Calculated properties

* Ti₅Co₆Cu [No. 71]: r2SCAN meta-GGA magnetization 0.24 T, spin polarization at EF 80 %
* Sr₁₈La₂MgRu₉O₄₀ [No. 12]: r2SCAN meta-GGA magnetization 0.22 T, spin polarization at EF -99 %
* Fe₄CoAl [No. 123]: r2SCAN meta-GGA magnetization 1.97 T, spin polarization at EF -47 %
* Tl2BaFe3F12 [C2/m]: r²SCAN+U magnetization 0.16 T
* TaCoAs [Pnma]: r2SCAN meta-GGA magnetization 0.22 T, spin polarization at EF 6 %
* Ni4Rh4Zn [I4/mmm]: r2SCAN meta-GGA magnetization 0.71 T, spin polarization at EF -43 %
* SrCrAmNbO6 [F-43m]: r²SCAN+U magnetization 0.38 T, spin polarization at EF 100 %
* Hf₂MnFe₅B₂ [No. 127]: r2SCAN meta-GGA magnetization 1.00 T, spin polarization at EF -65 %
* Ca₈Mn₃N₈ [No. 12]: r2SCAN meta-GGA magnetization 0.038 T, spin polarization at EF -99 %
* CaScPuO₆ [No. 163]: r²SCAN+U magnetization 0.093 T
* Ni3Ir [P63/mmc]: r2SCAN meta-GGA magnetization 0.88 T, spin polarization at EF -76 %
* NiIr₂O₆ [No. 150]: r²SCAN+U magnetization 0.22 T, spin polarization at EF 12 %
* Rb2KPuCl6 [P21/c]: r²SCAN+rVV10 magnetization 0.18 T
* La₂AgMnSe₅ [No. 63]: r2SCAN meta-GGA magnetization 0.22 T, spin polarization at EF 56 %
* CrIrF6 [R-3]: r²SCAN+U magnetization 0.37 T
* CoSb₂S₂O₄F₁₂ [No. 2]: r²SCAN+U+rVV10 magnetization 0.11 T